DFT results

formula & space group & method & result \\
\hline
LuPd3 & Pm-3m & revPBE & unit cell volume 69.88 Å³; number of formula units Z 1; volume per atom 17.47 Å³ \\
ZrAl$_{2}$Si$_{2}$ & P$\bar{3}$m1, No. 164 & DFT (r2SCAN) & unit-cell volume 90.67 Å³; number of formula units Z 1; volume per atom 18.13 Å³ \\
InGaO$_{3}$ II & - & PBE0 & unit-cell volume (10 atoms) 114.7 Å³ \\
Pb$_{2}$TiSnO$_{6}$ & P4/mmm, No. 123 & PET-OMat-S (machine-learned potential) & unit-cell volume 133.0 Å³; number of atoms in the cell 10 \\